At the r²SCAN+rVV10 with HSE06 band edges level, the point defect S_i in TiS2 [#166] (growth conditions giving the lowest defect formation energy) shows a formation energy with Fermi level in mid gap of 1.33 eV.
According to r²SCAN+rVV10 with HSE06 band edges, the point defect Al_Ga in GaAlTe3 [#9] (growth conditions giving the lowest defect formation energy) has a formation energy with Fermi level in mid gap of 0.00 eV.
According to r²SCAN+rVV10 with HSE06 band edges, the point defect Nb_Sn in ZnSnSbAs [#9] (growth conditions giving the lowest defect formation energy) has a formation energy with Fermi level in mid gap of 2.34 eV.
At the r²SCAN+rVV10 with HSE06 band edges level, Ni on Mg's site in Mg2BrCl3 [R-3m] (site 9e at 0.5 0 0, in the growth that favours it most) shows a formation energy with Fermi level in mid gap of 0.35 eV.
At the r²SCAN with HSE06 band edges level, the point defect H_i in H-LaBO3 (growth conditions giving the lowest defect formation energy) shows a formation energy with Fermi level in mid gap of 1.51 eV.
At the r²SCAN+rVV10 with HSE06 band edges level, Cd vacancy in Ag2CdSnS4 [I-42m] (in the growth that favours it most) (remark: further charges may be stable) shows a formation energy with Fermi level in mid gap of 1.64 eV.
At the r²SCAN with HSE06 band edges level, the point defect Ba_K in orthorhombic perovskite KCaF3 (growth conditions giving the lowest defect formation energy) (remark: further charges may be stable) shows a formation energy with Fermi level in mid gap of -2.39 eV.
According to r²SCAN+rVV10 with HSE06 band edges, the point defect V_Ti in CuTiPSe5 [#2] (2i site, fractional coordinates 0.23, 0.5, 0.5, growth regime where this defect forms most readily) (remark: further charges may be stable) has a formation energy with Fermi level in mid gap of 1.72 eV.
At the r²SCAN+rVV10 with HSE06 band edges level, the point defect O_Te in BaPdTe [#109] (growth conditions giving the lowest defect formation energy) shows a formation energy with Fermi level in mid gap of 2.90 eV.
According to r²SCAN with HSE06 band edges, Sb vacancy in Ba10Bi7Sb3O30 [P-1] (site 2i at 0.2 0.9 0.7, in the growth that favours it most) (remark: further charges may be stable) has a formation energy with Fermi level in mid gap of 3.49 eV.
According to r²SCAN+rVV10 with HSE06 band edges, the point defect Sb_S in 2H-WS2 (growth conditions giving the lowest defect formation energy) has a formation energy with Fermi level in mid gap of 0.98 eV.
According to r²SCAN with HSE06 band edges, the point defect La_Hg in ordered Hg0.5Cd0.5O [#166] (in equilibrium with the competing phases the host would decompose into) (remark: further charges may be stable) has a formation energy with Fermi level in mid gap of 3.08 eV.